Simulation summary

A hydrogen interstitial defect in β-SiC was studied in HSE06, where its net spin moment (charge +1) equals 0 μB and its net spin moment (charge -1) equals 0 μB.